- monoclinic Ac₄N₂O₃ in C2/m, #12: MACE-MPA-0 (machine-learned potential) ΔH_f -2.34 eV per atom
- Cd2ZnSe3 in Imm2, holes: r2SCAN with spin–orbit coupling Seebeck coefficient at 900 K and a carrier concentration of 1e+18 cm⁻³ 674 μV K⁻¹, Seebeck coefficient at 900 K and a carrier concentration of 1e+19 cm⁻³ 480 μV K⁻¹, Seebeck coefficient at 900 K and a carrier concentration of 1e+20 cm⁻³ 289 μV K⁻¹, Seebeck coefficient at 900 K and a carrier concentration of 1e+21 cm⁻³ 134 μV K⁻¹
- cubic Pd₃In₇ in Im3̄m, #229, Ta substituting for In (7-fold site), 1 in every 28 substituted: LDA DOS within ~0.4 eV of E_F 0.309 states/eV per atom
- monoclinic CuNbO₃ in P2₁/c, #14, C substituting for O, Wyckoff position 4e (0.05, 0.06, 0.81), at the chemical potential limit most favorable to the defect: r2SCAN with HSE06 band edges charge-state +2 formation energy (E_F at the VB maximum) 4.62 eV, charge-state +1 formation energy (E_F at the VB maximum) 5.64 eV, charge-state 0 formation energy (E_F at the VB maximum) 5.59 eV, charge-state -1 formation energy (E_F at the VB maximum) 6.81 eV, charge-state -2 formation energy (E_F at the VB maximum) 8.23 eV
- orthorhombic MgCd₃Te₄ in Amm2, #38: HSEsol net spin moment 0.00 μB/atom
- Rb2LaTi2O6F in I4/mmm, Al on Ti's site: r2SCAN, against HSE06's band edges donor ionization energy ΔE_D from the conduction band edge 3.41 eV
- F4̄3m CuBr(110) on a Fd3̄m Ge(110) substrate, lattice match 2: r2SCAN+rVV10 with HSE06 band edges (remark: this method missed its lab check) valence-band offset (film minus the substrate) -0.87 eV, conduction-band offset (film minus the substrate) 0.65 eV; vs experiment: the interface of Ge with CuBr: valence band offset = 0.7 eV (in size, photoemission), conduction band offset = 1.6 eV (CuBr's edge is the higher, photoemission)
- orthorhombic CsRb₂CdF₅ in Immm, #71, -2.25% (100) biaxial strain, out-of-plane dimension fixed: HSE06 calculated band-gap energy 6.39 eV
- MnCd3Se4 in P-42m: r²SCAN net spin moment 0.00 μB/atom
- cubic ZrOS, calculated at 300 K: r²SCAN median MFP of heat-carrying phonons 36 nm, median v_g (heat carriers) 3.1 km s⁻¹, κ-weighted median phonon relaxation time 12 ps
- tetragonal SrCu₄SbP₂ in P4/mmm, #123: r²SCAN mean Bader effective charge Q_B of Sr 1.45 e, mean Bader effective charge Q_B of Cu 0.14 e, mean Bader effective charge Q_B of Sb -0.10 e, mean Bader effective charge Q_B of P -0.96 e
- tetragonal WFe₅Al₄ in P4/mmm, #123: r²SCAN ρ × λ (worst axis) 66.1 ×10⁻¹⁶ Ω m²
- monoclinic MnV₂S₄ in C2/m, #12: r2SCAN shifted to the HSE06 gap n(589 nm) at 53° from c 3.34, index of refraction for b-polarized light (589 nm) 3.63, refractive index at 589 nm for light polarized at 28° to a 3.85
- monoclinic Cu₃(SeO₃)₂Br₂ in C2/m, #12, calculated at 300 K: r2SCAN+rVV10 frequency at which the normalised accumulated lattice thermal conductivity reaches 50% 39 cm-1, frequency at which the normalised accumulated lattice thermal conductivity reaches 90% 161 cm-1
- hexagonal Nb₄GeSiN₂ in P6̄m2, #187: GGA-PBEsol DOS within ~0.2 eV of E_F 0.489 states/eV per atom, G_Hill 84.62 GPa, VRH Young's modulus 224.9 GPa, stiffness matrix element C11 282.4 GPa, stiffness matrix element C12 179.9 GPa, stiffness matrix element C13 187.4 GPa
- rhombohedral Bi₂Se₂S in R3̄m, #166: r2SCAN with spin–orbit coupling (remark: The undoped crystal's own electrons and holes change the coefficient by 10 μV/K or more up to 10¹⁸ per cm³ at 300 K, up to 10¹⁹ at 600 K and up to 10²⁰ at 900 K, and the second set's often at heavier doping and lower temperature too. Those values, of which some even have their sign reversed, hang on the gap, and on giving electrons and holes the same relaxation time. r2SCAN usually makes a gap too narrow. HSE06 gives these bands a gap of 0.13 eV) intrinsic electrical conductivity in the a direction divided by the relaxation time at 600 K 0.97 ×10¹⁸ per Ω m s, intrinsic electrical conductivity in the a direction divided by the relaxation time at 900 K 2.7 ×10¹⁸ per Ω m s, intrinsic σ/τ along c at 600 K 0.34 ×10¹⁸ per Ω m s, intrinsic σ/τ along c at 900 K 0.80 ×10¹⁸ per Ω m s
- monoclinic Sr₂NiIn₂ in C2/m, #12: r²SCAN stiffness matrix element C46 3.1 GPa
- monoclinic C₁₃H₂₀O₄ in C2, #5: r2SCAN+rVV10 hole effective mass along the a axis 4.0 m_0, b-axis hole effective mass 5.9 m_0
- Mg2Ga2Te2S3 in P-3m1: r2SCAN+rVV10 a-axis lattice thermal conductivity at 300 K (r2SCAN, phonon BTE) 5.24 W/(m K), lattice thermal cond. κ_latt ∥ b (T = 300 K, r2SCAN, Boltzmann eq.) 5.24 W/(m K), κ_ph ∥ c (300 K, BTE, r2SCAN) 0.78 W/(m K), Λ_50 at 300 K (phonon BTE, r2SCAN) 28.7 nm, isotopically pure average lattice thermal conductivity at 300 K (r2SCAN, BTE) 3.84 W/(m K), 4-phonon to total scattering rate ratio for heat-carrying modes (phonon BTE, r2SCAN, 300 K) 10.3 %
- tetragonal LaIr₂GaP(001) surface in P4/nmm, #129, top layer La, then Ir: r²SCAN work function 2.16 eV
- InₓV₁₋ₓN (x = 0.625) in P6₃mc, #186, randomly substituted solid solution: r²SCAN (remark: The cell didn't keep the structure that is given, since its atoms moved up to 0.9 Å from their sites, so its values are those of a distorted form) ΔE_mix 184.1 meV/atom, interaction parameter of mixing Ω_mix 1.571 eV per shared site, density 6.19 g cm⁻³, V/V_Vegard − 1 4.5 %
- Ba2AlTe4 in P21/m: r2SCAN+rVV10 atomic volume 36.4 Å³ per atom
- trigonal SiC in P3m1, #156, vanadium substituting for Si, Wyckoff site 1b, x = 1/3, y = 2/3, z = 0.6: r2SCAN with HSE06 band edges E(+/0) - E_VBM 1.52 eV, E_CBM - E(+/0) 1.11 eV, E(0/-) - E_VBM 2.28 eV, E_CBM - E(0/-) 0.35 eV; vs experiment: SiC (4H, P63mc): defect level above the valence band = 1.4 eV (for V, donor); SiC (6H, P63mc): defect level below the conduction band = 1.35 eV (for V, donor), defect level above the valence band = 2.4 eV (for V, acceptor), defect level below the conduction band = 0.66 eV (single crystal, for V, acceptor, isolated V on Si site, Hall effect)
- cubic MgPdPtIn in F4̄3m, #216: r²SCAN minimum Mg–Pd interatomic distance 2.78 Å, minimum Mg–Pt interatomic distance 2.78 Å, minimum Pd–In interatomic distance 2.78 Å
- orthorhombic MgVO₃ in Cmcm, #63: r2SCAN+U and HSE06 position of the strongest infrared absorption band 527 cm-1, I_IR of the strongest band 1212 km/mol, total intensity of the IR-active modes 3437 km/mol, ω_LO,max 1084 cm-1
- orthorhombic In₃VO₇ in Cmcm, #63: r²SCAN (remark: has imaginary modes) ε_inf 6.09, refractive index n 2.47, birefringence magnitude 0.443, below-gap reflectance 0.179, electronic dipole polarizability 19.8 Å³ per formula unit, ω_LO,max 1025 cm-1
- YScB4 in Immm: HISS calculated band-gap energy 0.00 eV
- cubic YbB₆ in Pm3̄m, #221: r²SCAN spectral position of the reflectivity minimum 740 nm, minimum reflectance of the dip 20 %
- amorphous Sn₁₈.₈Ga₁₀.₁In₇.₂O₆₃.₈: r2SCAN+rVV10 (remark: a learned potential made the glass) density 6.38 g cm⁻³
- Zr(BH4)4 in P-43m: HSE06 calculated band-gap energy 6.26 eV
- monoclinic HfTiTe₄ in P2/m, #10, 2D sheet, thickness of 3 layers: rVV10 cleaving energy 0.47 J/m^2
- wolframite-type ScTaO4 in P2/c: r2SCAN with independent particles and HSE06's gap, at 589 nm refractive-index anisotropy Δn at 589 nm (when below the direct energy gap) 0.087, refractive index at 589 nm (for photon energies below the direct gap) 2.13